DFT results

* ZrWCoSi2 [I-4m2], (001) biaxial strain, ε = +3%: rMS-RPBEl mean density of states in a window of roughly ±0.2 eV centred on E_F 0.855 states/eV per atom, spin polarization near the Fermi level -17.80 %, highest spin magnetic moment among all atomic sites 1.170 μ_B
* Li2PbMnI6 [R3]: r2SCAN+U+rVV10 shifted to the HSE06 gap energy at which direct absorption first reaches 1 per micrometre 3.57 eV, calculated absorption onset relative to the band gap 0.07 eV, energy at which direct absorption first reaches 10 per micrometre 3.78 eV, direct optical absorption coefficient α at λ = 589 nm 0.00 per μm, ideal solar cell efficiency for a 0.5 μm thick absorber with direct absorption only 1.0 %
* SbO(PO4) [C2/c]: r2SCAN stiffness coefficient c46 1.3 GPa
* calcium metavanadate [C2/m]: r2SCAN ion-clamped dielectric constant 3.74, min. optical phonon freq. 113 cm⁻¹, frequency of the highest optical mode at the Γ point (LO–TO splitting included) 1051 cm⁻¹, maximum principal refractive index n_max 2.07, largest principal Born effective charge of V 5.83 e